[r2SCAN+rVV10] orthorhombic Ba2MnZrSe5 (space group No. 36), at 600 kelvin: lattice contribution to the thermal conductivity parallel to a = 1.1 W/mK, lattice thermal conductivity along [010] = 0.51 W/mK, lattice thermal conductivity along the c axis = 0.54 W/mK
[r2SCAN] triclinic NaNd(SO4)2 (space group No. 2), at 300 kelvin: phonon thermal conductivity = 1.6 W/mK, isotopically pure κph = 1.6 W/mK, lattice thermal conductivity at a grain size of 100 nm = 1.3 W/mK, lattice thermal diffusivity = 0.72 mm²/s, heat capacity at constant volume (Cv) = 2.16 MJ/(m³ K)
[r2SCAN] monoclinic GdBiO4 (space group No. 14), at 600 kelvin: lattice contribution to the thermal conductivity parallel to a = 1.3 W/mK, lattice thermal conductivity along [010] = 1.7 W/mK, lattice thermal conductivity along the c axis = 2.0 W/mK
[r2SCAN+rVV10] orthorhombic Bi2Se3 (space group Pnma), at 300 K: phonon thermal conductivity = 0.92 W/mK, isotopically pure κph = 0.92 W/mK, lattice thermal conductivity at a grain size of 100 nm = 0.76 W/mK, lattice thermal diffusivity = 0.64 mm²/s, heat capacity at constant volume (Cv) = 1.42 MJ/(m³ K), heat-capacity-weighted phonon–phonon linewidth in per cent of frequency = 3.8 [lab value: Bi2Se3 (R-3m): thermal conductivity = 2.4 W/(m K) (298 K)]
[r2SCAN] triclinic Ba2CrN3 (space group No. 2), at 300 kelvin: lattice contribution to the thermal conductivity parallel to a = 2.5 W/mK, lattice thermal conductivity along [010] = 3.0 W/mK, lattice thermal conductivity along the c axis = 3.1 W/mK
[r2SCAN+U] monoclinic Y2FeAlO6 (space group No. 14), at 300 kelvin: phonon thermal conductivity = 7.5 W/mK, isotopically pure κph = 7.5 W/mK, lattice thermal conductivity at a grain size of 100 nm = 4.7 W/mK, lattice thermal diffusivity = 2.6 mm²/s, heat capacity at constant volume (Cv) = 2.92 MJ/(m³ K), heat-capacity-weighted phonon–phonon linewidth in per cent of frequency = 1.9
[r2SCAN] hexagonal Ce3AgSiS7 (space group No. 173), at 300 kelvin: lattice contribution to the thermal conductivity parallel to a = 1.4 W/mK, lattice thermal conductivity along [010] = 1.4 W/mK, lattice thermal conductivity along the c axis = 2.8 W/mK
[r2SCAN] zincblende MnSe, at 300 kelvin: phonon thermal conductivity = 13 W/mK, isotopically pure κph = 13 W/mK, lattice thermal conductivity at a grain size of 100 nm = 5.4 W/mK, lattice thermal diffusivity = 8.0 mm²/s, heat capacity at constant volume (Cv) = 1.58 MJ/(m³ K), heat-capacity-weighted phonon–phonon linewidth in per cent of frequency = 1.7